Simulation summary

crystal, space group, functional, result
Hf3TiS8, P-3m1, r²SCAN+rVV10, cell volume V 259.6 Å³; number of formula units Z 1
tetragonal LaOF, P4/nmm, DFT (PBE), unit cell volume 98.28 Å³; number of atoms in the cell 6
PbSnS2, Amm2, rVV10, unit cell volume (Z = 2) 208.7 Å³
Hf3Zr2Mn, Cmmm, DFT (PBEsol), unit cell volume (12 atoms) 237.6 Å³; volume per atom 19.80 Å³
GaCl, Cmcm, r²SCAN+rVV10, cell volume V 189.2 Å³; number of formula units Z 4; volume per atom 23.65 Å³
YAgTe2, P-3m1, TM, conventional cell volume 110.7 Å³; number of formula units Z 1
CaTiAs2, R-3m, DFT (r2SCAN), unit cell volume (hexagonal axes) 253.9 Å³; number of formula units Z 3; volume per atom 21.16 Å³
Mg4Zn11BeS16, I-42m, DFT (r2SCAN), unit cell volume (Z = 2) 1276 Å³
Sc2SeTe2, Cm, PBE+D3(BJ), volume of the conventional unit cell 480.8 Å³; number of atoms in the cell 20; volume per atom 24.04 Å³
C12H12AuClF6N3P, P-1, r²SCAN+rVV10, volume of the unit cell (Z = 2) 743.8 Å³; volume per atom 10.33 Å³
pyrochlore Cd2Ru2O7, -, DFT (PBEsol), unit cell volume 1026 Å³; number of formula units Z 8; volume per atom 11.66 Å³
FePt4PdAs, P4/mmm, DFT (PBEsol), volume of the unit cell 106.9 Å³; number of atoms in the cell 7
Gd5Si3, P6_3/mcm, revPBE, cell volume V 417.3 Å³; number of atoms in the cell 16; volume per atom 26.08 Å³
HfAl, P-6m2, PET-OMat-S (machine-learned potential), volume of the conventional unit cell 39.26 Å³; number of atoms in the cell 2; volume per atom 19.63 Å³
SrMg3Si2, Pn-3m, DFT (PBEsol), unit-cell volume 305.4 Å³; number of formula units Z 2
Ni2B, I4/mcm, DFT (PBEsol), volume of the conventional unit cell 101.9 Å³; number of formula units Z 4